| Crystal | Symmetry | Functional | Result |
|---|---|---|---|
| BiInS2 | R-3m | optB86b-vdW | unit cell volume (hexagonal axes) 632.9 Å³; number of formula units Z 6 |
| calcium yttrium carbide CaYC₄ | #65 | GGA-PBEsol | unit cell volume 168.7 Å³; number of atoms in the cell 12 |